When PtTi₁₀Sb₅ [I422] is calculated with r²SCAN, the interband ε2 (0.5 eV) is 80, the interband ε2 (0.75 eV) is 54, the interband ε2 (1 eV) is 40, the interband ε2 (1.25 eV) is 33, the interband ε2 (1.5 eV) is 23 and the interband ε2 (2 eV) is 13.